DFT (r2SCAN) predicts that ZnAlSiN3 in Cm, no. 8 has a unit cell volume of 123.8 Å³, a number of atoms in the cell of 12 and a volume per atom of 10.32 Å³.

SevenNet-l3i5 (machine-learned potential) gives MgHg4STe4 in I-4m2, no. 119 a unit cell volume (20 atoms) of 688.7 Å³ and a volume per atom of 34.43 Å³.

DFT (r2SCAN) gives MnAs2 in Pa-3, no. 205 a unit cell volume (Z = 4) of 222.8 Å³.

DFT (PBEsol) gives K3OsS4 in I4/mmm, no. 139 a unit cell volume (16 atoms) of 406.5 Å³.

MACE-MPA-0 (machine-learned potential) predicts that Al6NAs5 in R3, no. 146 has a unit cell volume (hexagonal axes, 36 atoms) of 743.6 Å³ and a volume per atom of 20.66 Å³.

PET-OMat-S (machine-learned potential) predicts that Au2Cu2SnBi in Cmcm has a unit cell volume of 472.6 Å³, a number of formula units Z of 4 and a volume per atom of 19.69 Å³.

DFT (PBEsol) gives GeTi3O8 in R3m, no. 160 a unit cell volume (hexagonal axes, 36 atoms) of 842.5 Å³.

SevenNet-0 (machine-learned potential) predicts that Cu3Al3SeS5 in P31m, no. 157 has a unit cell volume of 233.5 Å³, a number of formula units Z of 1 and a volume per atom of 19.46 Å³.

EAM (force field) gives TiCu2 in Cmcm, no. 63 (remark: doubtful: it relaxed to a cell whose proportions differ from the given one's by over 8%) a unit cell volume (12 atoms) of 166.6 Å³ and a volume per atom of 13.88 Å³.

DFT (PBEsol) gives Nd2SmTaN4 in C2/c, no. 15 a unit cell volume of 457.6 Å³, a number of formula units Z of 4 and a volume per atom of 14.30 Å³.

SevenNet-0 (machine-learned potential) predicts that Mg3Mn3Se2Te4 in P3m1, no. 156 has a unit cell volume of 370.8 Å³, a number of atoms in the cell of 12 and a volume per atom of 30.90 Å³.

SevenNet-l3i5 (machine-learned potential) gives MgCd3ZnTe5 in Cm, no. 8 a unit cell volume (20 atoms) of 691.8 Å³.

GFN1-xTB (tight binding) gives HfSi2N4 in Pm a unit cell volume (Z = 2) of 180.6 Å³ and a volume per atom of 12.90 Å³.

SevenNet-l3i5 (machine-learned potential) gives MgInGaO4 in R3m a unit cell volume (hexagonal axes, 21 atoms) of 253.5 Å³ and a volume per atom of 12.07 Å³.

DFT (r2SCAN) gives Na4Pu3MoN8 in Cm a unit cell volume (Z = 2) of 447.7 Å³.

GAM gives In5GaP6 in C2/m, no. 12 a unit cell volume of 535.0 Å³ and a number of atoms in the cell of 24.

hybrid DFT (HSE06) gives Y2AlGaO6 in P21/c a unit cell volume of 210.8 Å³, a number of formula units Z of 2 and a volume per atom of 10.54 Å³.

DFT (r2SCAN) predicts that MgHfVN3 in C2/m, no. 12 has a unit cell volume of 496.8 Å³ and a number of atoms in the cell of 48.

DFT (PBEsol) predicts that NaLiAgBi in F-43m, no. 216 has a unit cell volume of 334.9 Å³ and a number of formula units Z of 4.

PET-MAD-S 1.6 (machine-learned potential) predicts that rutile-type ZrO2 has a unit cell volume (6 atoms) of 77.16 Å³.

PET-OMat-S (machine-learned potential) predicts that HfTa5W6 in Immm has a unit cell volume of 415.1 Å³, a number of formula units Z of 2 and a volume per atom of 17.30 Å³.

MACE-MPA-0 (machine-learned potential) gives RhCuAl4 in C2/m, no. 12 a unit cell volume (12 atoms) of 170.5 Å³.

r2SCAN+D3(BJ) gives C2H5O3Re in P2_1/c, no. 14 a unit cell volume (Z = 4) of 466.7 Å³.

r2SCAN+rVV10 gives Li2Mg3(CN2)3(N3)2 in C2/m a unit cell volume of 425.6 Å³, a number of atoms in the cell of 40 and a volume per atom of 10.64 Å³.